Computed values

| Crystal | Space group | Method | Result |
|---|---|---|---|
| SrCd2Sb2 | P-3m1 | GGA-PBEsol | cell volume (5 atoms) 148.4 Å³; volume per atom 29.68 Å³ |
| Ba2Sr3CaO6 | C2 | MACE-MPA-0 (machine-learned potential) | cell volume 441.8 Å³; number of atoms in the cell 24; volume per atom 18.41 Å³ |